First-principles data

orthorhombic Ba10Ta10O21N9 in Pmmm, no. 47 was studied in r²SCAN, where its plasma frequency equals 1.50 eV, its rms Fermi velocity equals 4.07 ×10⁵ m/s, its resistivity times mean free path equals 95.1 ×10⁻¹⁶ Ω m², its lowest plasma frequency equals 0.03 eV, its highest plasma frequency equals 1.84 eV and its resistivity times mean free path along best axis equals 63.3 ×10⁻¹⁶ Ω m².

Within r2SCAN+rVV10, AgHf4Te8 in F-43m is found to have a plasma frequency of 2.10 eV, a rms Fermi velocity of 3.85 ×10⁵ m/s and a resistivity times mean free path of 43.8 ×10⁻¹⁶ Ω m².

hexagonal Yb3Si5 in P-62m, no. 189 was studied in r²SCAN, where its plasma frequency equals 2.83 eV, its rms Fermi velocity equals 2.71 ×10⁵ m/s, its resistivity times mean free path equals 18.2 ×10⁻¹⁶ Ω m², its lowest plasma frequency equals 2.60 eV, its highest plasma frequency equals 3.23 eV and its resistivity times mean free path along best axis equals 13.7 ×10⁻¹⁶ Ω m².

Within r²SCAN, ScNiRuIn in F-43m is found to have a plasma frequency of 3.06 eV, a rms Fermi velocity of 4.26 ×10⁵ m/s and a resistivity times mean free path of 25.2 ×10⁻¹⁶ Ω m².

Within r²SCAN, tetragonal TaV2Sb in P4_2/mmc, no. 131 is found to have a plasma frequency of 1.91 eV, a rms Fermi velocity of 2.61 ×10⁵ m/s, a resistivity times mean free path of 37.5 ×10⁻¹⁶ Ω m², a lowest plasma frequency of 1.89 eV, a highest plasma frequency of 1.93 eV and a resistivity times mean free path along best axis of 37.0 ×10⁻¹⁶ Ω m².

Within r²SCAN, tetragonal SrAu2P in I-4m2, no. 119 is found to have a plasma frequency of 3.32 eV, a rms Fermi velocity of 4.20 ×10⁵ m/s, a resistivity times mean free path of 21.0 ×10⁻¹⁶ Ω m², a lowest plasma frequency of 2.83 eV, a highest plasma frequency of 4.13 eV and a resistivity times mean free path along best axis of 16.2 ×10⁻¹⁶ Ω m².

Within r²SCAN, HfPdAuGa in F-43m is found to have a plasma frequency of 5.43 eV, a rms Fermi velocity of 7.25 ×10⁵ m/s and a resistivity times mean free path of 12.4 ×10⁻¹⁶ Ω m².

Within r²SCAN, tetragonal Ag5Ga4 in I4/mmm, no. 139 is found to have a plasma frequency of 7.57 eV, a rms Fermi velocity of 11.2 ×10⁵ m/s, a resistivity times mean free path of 10.0 ×10⁻¹⁶ Ω m², a lowest plasma frequency of 7.18 eV, a highest plasma frequency of 8.29 eV and a resistivity times mean free path along best axis of 8.70 ×10⁻¹⁶ Ω m².

Within r²SCAN, tetragonal CaGe3 in I4/mmm, no. 139 is found to have a plasma frequency of 4.77 eV, a rms Fermi velocity of 7.19 ×10⁵ m/s, a resistivity times mean free path of 16.8 ×10⁻¹⁶ Ω m², a lowest plasma frequency of 3.52 eV, a highest plasma frequency of 5.29 eV and a resistivity times mean free path along best axis of 14.1 ×10⁻¹⁶ Ω m².

trigonal Zr2NH2 in P-3m1, no. 164 was studied in r²SCAN, where its plasma frequency equals 6.22 eV, its rms Fermi velocity equals 6.73 ×10⁵ m/s, its resistivity times mean free path equals 9.36 ×10⁻¹⁶ Ω m², its lowest plasma frequency equals 5.76 eV, its highest plasma frequency equals 7.06 eV and its resistivity times mean free path along best axis equals 7.68 ×10⁻¹⁶ Ω m².

tetragonal CaRh2In2 in P4/mbm, no. 127 was studied in r²SCAN, where its plasma frequency equals 4.39 eV, its rms Fermi velocity equals 6.44 ×10⁵ m/s, its resistivity times mean free path equals 17.2 ×10⁻¹⁶ Ω m², its lowest plasma frequency equals 3.88 eV, its highest plasma frequency equals 4.62 eV and its resistivity times mean free path along best axis equals 16.0 ×10⁻¹⁶ Ω m².

Within r²SCAN, Sc3Zn in P63/mmc is found to have a plasma frequency of 2.05 eV, a rms Fermi velocity of 2.15 ×10⁵ m/s, a resistivity times mean free path of 26.6 ×10⁻¹⁶ Ω m², a lowest plasma frequency of 1.77 eV, a highest plasma frequency of 2.52 eV and a resistivity times mean free path along best axis of 16.2 ×10⁻¹⁶ Ω m².